Computed values

When a (201)-oriented surface of cubic scandium(III) oxide (top layer O, then Sc, ScO2, 2 O and O) is calculated with DFT (r2SCAN), the specific surface energy is 2.0 J/m2.

When Br6 Li2 Pu1 in P-31m is calculated with r2SCAN+rVV10, the E above hull is 0.0 meV per atom, the atomization energy per atom is 3.42 eV atom⁻¹, the density is 4.85 g/cm³ and the formation energy with SOC is -1.671 eV atom⁻¹.

We ran r2SCAN with HSE06 band edges on aluminum substituting for zirconium (Al_{Zr}) in NZP-type BaZr4(PO4)6 (site 6c at 0 0 0.15, in the growth that favours it most) (remark: further charges may be stable) and found that its E_f(q = 0, E_F = E_VBM) is 1.76 eV and its E_f(q = -1, E_F = E_VBM) is 3.48 eV.

When Cl1 N1 Zn2 in Pna21 is calculated with r2SCAN+rVV10, the E_f is -0.7 eV atom⁻¹.

When p-type transport in Bi1 La1 Pd1 in F-43m is calculated with HSE06+SOC, the Seebeck coefficient S at T = 300 K and doping concentration 1e+18 cm⁻³ is 331 μV/K, the Seebeck coefficient S at T = 300 K and doping concentration 1e+19 cm⁻³ is 174 μV/K and the Seebeck coefficient S at T = 300 K and doping concentration 1e+20 cm⁻³ is 53 μV/K.

We ran RPA+ on HSE06's orbitals on fluorine hopping between interstitial positions in 4H-carborundum (q=-1) (remark: this method missed its lab check) and found that its migration barrier in the (0 0 1) plane is 2.69 eV.

We ran DFT (r2SCAN) on Sc3MgCu2 in P4/mmm and found that its elastic stiffness constant C11 is 124 GPa, its elastic stiffness constant C12 is 44.6 GPa, its elastic stiffness constant C13 is 53.1 GPa, its elastic stiffness constant C33 is 90.6 GPa, its elastic stiffness constant C44 is 57.0 GPa and its elastic stiffness constant C66 is 39.5 GPa.

When Mg4MnPd5 in P4/mmm is calculated with DFT (r2SCAN) (remark: not the ground state), the V/N is 16 Å³ per atom.

When Cs1 Mn1 Na1 S3 in Cmcm is calculated with r2SCAN+rVV10, the avg. Bader vol. (Cs) is 36.5 Å^3, the avg. Bader vol. (Na) is 9.4 Å^3, the avg. Bader vol. (Mn) is 10.2 Å^3 and the avg. Bader vol. (S) is 31.3 Å^3.

We ran r2SCAN+U, with HSE06's ε∞ on orthorhombic YFO and found that its maximum phonon frequency ω_max at Γ (with NAC) is 672 cm-1.

When Mo1 Ni1 Pt2 in P4/mmm is calculated with SOGGA, the mean density of states in a window of roughly ±0.2 eV centred on E_F is 1.320 states/eV per atom, the average v_F is 2.742 10⁵ m/s, the spin polarisation in the vicinity of the Fermi level is 8.45 % and the highest spin moment of any atom is 0.767 Bohr magnetons.

We ran DD-RSH-CAM on a barium antisite on the lanthanum site (Ba_{La}) in Ba4 F17 La3 in P1 (site 1a at 0.34 0.21 0.91) (remark: further charges may be stable) and found that its (+/0) thermodynamic transition level above the valence band edge is 0.81 eV, its (+/0) thermodynamic transition level below the conduction band edge is 10.72 eV, its (0/-) thermodynamic transition level above the valence band edge is 3.45 eV and its (0/-) thermodynamic transition level below the conduction band edge is 8.08 eV.

We ran DFT (r2SCAN) on C4 N1 O3 Ti8 in R-3m and found that its elastic stiffness constant C11 is 473 GPa, its elastic stiffness constant C12 is 143 GPa, its elastic stiffness constant C13 is 141 GPa, its elastic stiffness constant C33 is 460 GPa, its elastic stiffness constant C44 is 166 GPa and its elastic stiffness constant C14 is -9.7 GPa.

When triclinic cupric tungstate in P-1 is calculated with revPBE+D3, the shear modulus (isotropic average) is 52.3 GPa, the polycrystalline Young's modulus E is 134 GPa, the isotropic Poisson's ratio is 0.286, the elastic stiffness c11 is 170 GPa, the elastic stiffness c12 is 96.4 GPa and the elastic stiffness c13 is 92.8 GPa.

When Cu1 O1 Zr3 in Cmcm is calculated with DFT (r2SCAN), the room-temperature resistivity is 92 micro-ohm cm.

We ran DFT (r2SCAN) on Au2 Sc2 Zr1 in P4/mbm and found that its calculated band-gap energy is 0.0 eV.